Computed values

tetragonal ZrO2(101)/ε-GaSe(0001) interface by r²SCAN+rVV10 → interfacial work of separation 0.486 J/m², minimum distance across the interface d_min 3.08 Å, interfacial dipole 0.606 eV
MoCuAl2 in P4/mmm, tetragonal by LDA → C13 135.3 GPa, C33 253.4 GPa, C44 117.6 GPa, max. atomic spin moment ms 0.000 μB, isotropic Poisson ratio (VRH) 0.291, longitudinal wave velocity of the polycrystalline aggregate 6.561 km s⁻¹
CaLaMgAg in F-43m, cubic by r2SCAN → Ca 3d projected DOS at the Fermi level (states/eV per Ca atom) 0.34, La 5d projected DOS at the Fermi level (states/eV per La atom) 1.20, La 4f projected DOS at the Fermi level (states/eV per La atom) 0.11, Ag 4d projected DOS at the Fermi level (states/eV per Ag atom) 0.044
Ba6Ag5 in Immm, orthorhombic by r2SCAN → plasma frequency 3.02 eV, rms Fermi velocity ⟨v_F²⟩^(1/2) 3.74 ×10⁵ m/s, λ × ρ0 21.6 ×10⁻¹⁶ Ω m², lowest free-carrier plasma energy 2.77 eV, maximum plasma energy ħω_p 3.19 eV, resistivity–mean free path product along the best axis 20.2 ×10⁻¹⁶ Ω m²
tetragonal YNbO4 in I41/a, +0.75% uniaxial strain along [001] by r2SCAN → lowest zone-centre optic mode frequency (negative when imaginary) 107.5 1/cm, orientationally averaged electronic relative permittivity εr,∞ 4.405, n∞ (orientational average) 2.099, linear birefringence (e-ray index minus o-ray index) -0.062
La6Sb3Se2S in C2/m, monoclinic by r2SCAN → a 14.13 Å, unit-cell edge length b 6.329 Å, c-axis length 8.938 Å, crystallographic density Dx 6.079 g/cm^3, average nearest-neighbor distance 3.132 Å, β (conventional cell) 108.3 degrees
ceria (CeO2) in Fm-3m, holes by HSE06 with spin–orbit coupling → thermopower S with 1e+18 carriers/cm³ at 900 K 894 μV K⁻¹, thermopower S with 1e+19 carriers/cm³ at 900 K 696 μV K⁻¹, thermopower S with 1e+20 carriers/cm³ at 900 K 498 μV K⁻¹, thermopower S with 1e+21 carriers/cm³ at 900 K 301 μV K⁻¹
Pa(HPO3)2 in P-3m1, trigonal by r²SCAN+rVV10 → EFG tensor eigenvalue Vzz for O 8.32 ×10²¹ V/m², EFG asymmetry parameter η at the O site 0.08, O quadrupolar coupling magnitude 5.15 MHz, O NQR frequency ν_NQR (highest line) 1.54 MHz
MgHf2Ir3 in P4/mmm, tetragonal by r2SCAN → mean Bader charge on magnesium atoms 1.62 e, mean Bader charge on hafnium atoms 1.81 e, mean Bader charge on iridium atoms -1.74 e
Pt7CuGe2 in I4/mmm, tetragonal by r2SCAN → ρλ along the worst axis 12.9 ×10⁻¹⁶ Ω m²
Rb2GeSb2 in Ibam by r²SCAN+rVV10 → E_above_hull 46 meV/atom, cohesive energy per atom 2.67 eV atom⁻¹, crystallographic density Dx 4.10 g/cm^3, formation energy with SOC -0.411 eV atom⁻¹
LiNb3O8 in Cmcm, orthorhombic by r2SCAN → clamped-ion dielectric permittivity ε(∞) 3.88, phonon contribution to the static permittivity 12.0, index of refraction (n) 1.97, Δn 0.239, normal-incidence reflectivity from ε∞ 0.107, electronic part of the polarisability (αel) 20.3 Å³ per formula unit
LaRhS3 in Pnma, orthorhombic by r2SCAN → per-atom electron population of the occupied La(5d) states 1.8, per-atom electron population of the occupied La(4f) states 0.2, barycentre of the filled part of the La 4f band referenced to the valence band edge Ev -2.17 eV, per-atom electron population of the occupied Rh(4d) states 7.8, barycentre of the filled part of the Rh 4d band referenced to the valence band edge Ev -2.71 eV, per-atom electron population of the occupied S(3p) states 4.5
Mg2Zn3Ga4 in Fmmm, orthorhombic, (110)-oriented surface, 4.4 Å thin film by HSE06 (remark: doubtful: it includes the strain energy of another functional's geometry) → surface energy γ 0.66 J/m²
HfZrS4 in P-3m1, +2.25% biaxial strain in the (0001) plane by r²SCAN+D3(BJ) → mean atomic volume 23.2 Å³ per atom
SbNSe in P21/c, monoclinic by HSE06 → calculated energy band gap 1.77 eV
C2H8Cl3CuN in P-1 by r²SCAN+rVV10 shifted to the HSE06 gap → index of refraction at 589 nm for light polarized 31° from the c-axis 1.64, refractive index n at 5° from [100] (λ = 589 nm) 1.80, refractive index for 589 nm light polarised at an angle of 34° to the b-axis 1.84
VAlB4 in P6/mmm, hexagonal by r2SCAN → reflectance (λ = 450 nm) 48 %, reflectance (λ = 550 nm) 55 %, reflectance (λ = 633 nm) 53 %, reflectance (λ = 650 nm) 54 %
BaY2NiO5 in Immm, orthorhombic by r2SCAN → T_MFA 270 K, TCW -256 K
Ir5PdAl6 in Cmmm, orthorhombic by r2SCAN → EFG tensor eigenvalue Vzz for Pd 1.50 ×10²¹ V/m², EFG asymmetry parameter η at the Pd site 0.16, Pd quadrupolar coupling magnitude 24.0 MHz, Pd NQR frequency ν_NQR (highest line) 7.16 MHz
low-temperature argyrodite Li6AsS5I by r2SCAN (remark: without LO-TO splitting) → ω_max(Γ) 490 1/cm
Ta5Cr4Mn in P4/mmm by r2SCAN → Ta 5d projected DOS at the Fermi level (states/eV per Ta atom) 0.34, Cr 3d projected DOS at the Fermi level (states/eV per Cr atom) 0.81, Mn 3d projected DOS at the Fermi level (states/eV per Mn atom) 0.39
KIO2Cl2 in Cmcm, orthorhombic by r²SCAN+rVV10 → per-atom electron population of the occupied O(2p) states 4.9, barycentre of the filled part of the O 2p band referenced to the valence band edge Ev -1.73 eV
C8H7CoNO5 in P-1 by r²SCAN+rVV10 → Pugh's ductility index (B/G) 2.22, longitudinal speed of sound 4.94 km s⁻¹, transverse sound velocity 2.62 km s⁻¹, mean acoustic wave velocity 2.93 km s⁻¹, characteristic Debye temperature Θ 417 K, theoretical minimum κL 1.3 W m-1 K-1